Computed values

We ran r2SCAN meta-GGA on Sc2MnAlC (P4/mmm, #123) and found that its cell volume (5 atoms) is 80.30 Å³ and its volume per atom is 16.06 Å³.
When CaSiF6 (R-3) is calculated with SevenNet-l3i5+D3(BJ) (machine-learned potential), the cell volume (hexagonal axes, 24 atoms) is 323.9 Å³.
When MgHfNiPd (Cmm2, #35) is calculated with SevenNet-l3i5 (machine-learned potential), the cell volume is 410.3 Å³ and the number of atoms in the cell is 24.
When scheelite-type barium tungstate (I4_1/a, #88) is calculated with DFT (PBEsol), the cell volume (24 atoms) is 397.4 Å³ and the volume per atom is 16.56 Å³.